Hf$_3$MoRu$_2$ (P4/mmm, No. 123) by HSE → volume 17 Å³/atom
InCuRbF6 (Imma) by r²SCAN → volume 17 Å³/atom